crystal, symmetry, functional, vibrational entropy (50 K) [J/(mol K)], vibrational entropy (100 K) [J/(mol K)], vibrational entropy (200 K) [J/(mol K)], vibrational entropy (298 K) [J/(mol K)], vibrational entropy (600 K) [J/(mol K)], vibrational entropy (1000 K) [J/(mol K)]
Ca5MgS6, "C2/m, No. 12", r2SCAN meta-GGA, 16, 85, 229, 335, 534, 685
Bi4Te3Se3, "Cm, No. 8", r2SCAN+rVV10, 101, 228, 387, 483, 656, 783
RbZnBe3F9, P-6c2, r2SCAN meta-GGA, 35, 99, 218, 312, 517, 685
GdYV2O8, "I-4m2, No. 119", r2SCAN meta-GGA, 14, 59, 157, 239, 413, 557
C10H6Cl6N2Zn, P-4b2, r2SCAN+rVV10, 52, 138, 280, 392, 660, 910
Na5Y4Si4O16F, I-4, r2SCAN meta-GGA, 30, 141, 381, 582, 1017, 1374
CaSbF5, P21/c, r2SCAN meta-GGA, 20.3, 60.2, 135.8, 193.2, 306.6, 393.4
HoPt2In, "P63/mmc, No. 194", r2SCAN meta-GGA, 29.2, 76.4, 138.4, 176.8, 245.6, 296.4
MgHgS2, "Pna21, No. 33", r2SCAN meta-GGA, 27.2, 56.0, 104.0, 138.4, 204.8, 254.8
MnGeSe4, "P2/m, No. 10", r2SCAN+rVV10, 22.2, 72.6, 154.2, 209.4, 310.8, 387.0
MnZrS3, P21/m, r2SCAN meta-GGA, 8.5, 37.0, 95.0, 138.5, 221.0, 284.0
C3BiH9, "P-1, No. 2", r2SCAN+rVV10, 40, 84, 150, 199, 316, 428
BaPd(SeO3)2, "C2/c, No. 15", r2SCAN meta-GGA, 37, 93, 186, 257, 407, 528
Cs2LiTlCl6, "Fm-3m, No. 225", r2SCAN+rVV10, 78, 186, 334, 428, 599, 726
RbDy(SO4)2, Pnna, r2SCAN meta-GGA, 25, 77, 166, 238, 398, 538
Mn2SnO4, "Imma, No. 74", r2SCAN+U, 8.4, 32.9, 91.0, 140.7, 248.5, 334.6
Ba2U2O7, Imma, r2SCAN+U, 35, 99, 212, 299, 474, 610
Ca2CoF6, "P21/c, No. 14", r2SCAN+U, 14.4, 55.8, 146.7, 219.6, 365.4, 477.0
K2BeO2, "P21/c, No. 14", r2SCAN meta-GGA, 13.0, 42.5, 91.0, 127.0, 201.5, 261.5
Mg6CdZnO8, "P4/mmm, No. 123", r2SCAN meta-GGA, 6, 45, 166, 278, 523, 720
Fr2LiBiBr6, Fm-3m, r2SCAN+rVV10, 141, 273, 432, 528, 701, 828
Cs2AlP3O10, "P21/c, No. 14", r2SCAN meta-GGA, 48, 112, 224, 318, 531, 717
GaAl2Te3, "C2/m, No. 12", r2SCAN+rVV10, 37.8, 90.0, 169.2, 222.6, 323.4, 398.4
Gd3BiO7, P-1, r2SCAN meta-GGA, 21, 73, 175, 257, 428, 563